We ran DFT (r2SCAN) on K2BaPb4 intermetallic in No. 15 and found that its potassium electric field gradient (Vzz) is 1.88 ×10²¹ V/m², its (Vxx − Vyy)/Vzz at the K site is 0.56, its K quadrupolar coupling constant CQ (absolute value) is 2.74 MHz, its highest-frequency K NQR line is 1.44 MHz and its barium electric field gradient (Vzz) is -2.90 ×10²¹ V/m².

When lithium protactinium tin chloride (Li2PaSnCl8) in No. 2 is calculated with r2SCAN+rVV10, the lithium electric field gradient (Vzz) is 0.085 ×10²¹ V/m², the (Vxx − Vyy)/Vzz at the Li site is 0.39, the Li quadrupolar coupling constant CQ (absolute value) is 0.083 MHz, the highest-frequency Li NQR line is 0.042 MHz, the tin electric field gradient (Vzz) is -9.43 ×10²¹ V/m² and the (Vxx − Vyy)/Vzz at the Sn site is 0.72.

When strontium calcium tin bromide (SrCaSn2Br8) in No. 10 is calculated with r2SCAN+rVV10, the strontium electric field gradient (Vzz) is -1.86 ×10²¹ V/m², the (Vxx − Vyy)/Vzz at the Sr site is 0.77, the Sr quadrupolar coupling constant CQ (absolute value) is 13.7 MHz, the highest-frequency Sr NQR line is 2.17 MHz, the calcium electric field gradient (Vzz) is 0.58 ×10²¹ V/m² and the (Vxx − Vyy)/Vzz at the Ca site is 0.74.

When NaPbAcCl6 in P42nm is calculated with r2SCAN+rVV10, the actinium electric field gradient (Vzz) is 15.0 ×10²¹ V/m² and the (Vxx − Vyy)/Vzz at the Ac site is 0.71.

We ran r2SCAN+rVV10 on Rb2TlUTe4 in P2/m and found that its thallium electric field gradient (Vzz) is 4.42 ×10²¹ V/m² and its (Vxx − Vyy)/Vzz at the Tl site is 0.32.

We ran DFT (r2SCAN) on VCoRuIr intermetallic in No. 47 and found that its vanadium electric field gradient (Vzz) is -1.09 ×10²¹ V/m², its (Vxx − Vyy)/Vzz at the V site is 0.13, its V quadrupolar coupling constant CQ (absolute value) is 1.37 MHz, its highest-frequency V NQR line is 0.294 MHz and its (Vxx − Vyy)/Vzz at the Co site is 0.97.

When ZrTiAsP in No. 186 is calculated with DFT (r2SCAN), the phosphorus electric field gradient (Vzz) is 0.89 ×10²¹ V/m² and the (Vxx − Vyy)/Vzz at the P site is 0.00.

When lanthanum magnesium carbide (La6Mg23C) in No. 225 is calculated with DFT (r2SCAN), the lanthanum electric field gradient (Vzz) is -3.55 ×10²¹ V/m², the (Vxx − Vyy)/Vzz at the La site is 0.00, the La quadrupolar coupling constant CQ (absolute value) is 17.7 MHz, the highest-frequency La NQR line is 3.79 MHz and the carbon electric field gradient (Vzz) is 0.00 ×10²¹ V/m².

We ran DFT (r2SCAN) on Sr2Pd2Sn intermetallic in No. 15 and found that its strontium electric field gradient (Vzz) is 5.37 ×10²¹ V/m², its (Vxx − Vyy)/Vzz at the Sr site is 0.95, its Sr quadrupolar coupling constant CQ (absolute value) is 39.6 MHz, its highest-frequency Sr NQR line is 6.09 MHz, its palladium electric field gradient (Vzz) is 12.1 ×10²¹ V/m² and its (Vxx − Vyy)/Vzz at the Pd site is 0.30.

We ran r2SCAN+U+rVV10 on K2MnBr4Cl2 in No. 12 and found that its potassium electric field gradient (Vzz) is -0.47 ×10²¹ V/m², its (Vxx − Vyy)/Vzz at the K site is 0.18, its K quadrupolar coupling constant CQ (absolute value) is 0.687 MHz, its highest-frequency K NQR line is 0.345 MHz, its manganese electric field gradient (Vzz) is -1.40 ×10²¹ V/m² and its (Vxx − Vyy)/Vzz at the Mn site is 0.02.

We ran DFT (r2SCAN) on ZrTa14W intermetallic in No. 65 and found that its tungsten electric field gradient (Vzz) is -2.13 ×10²¹ V/m² and its (Vxx − Vyy)/Vzz at the W site is 0.68.

When MgZrBi2 in P4/mmm is calculated with r2SCAN+rVV10, the magnesium electric field gradient (Vzz) is -1.99 ×10²¹ V/m², the (Vxx − Vyy)/Vzz at the Mg site is 0.00, the Mg quadrupolar coupling constant CQ (absolute value) is 9.59 MHz, the highest-frequency Mg NQR line is 2.88 MHz, the zirconium electric field gradient (Vzz) is 0.92 ×10²¹ V/m² and the (Vxx − Vyy)/Vzz at the Zr site is 0.00.